Simulation summary

formula; space group; method; result
monoclinic Ga₂SSeTe; Cc; PBEsol; static εr 9.6
Ir4ZnAl3; Pmmm; r²SCAN; DOS at the Fermi level 0.14 per eV per atom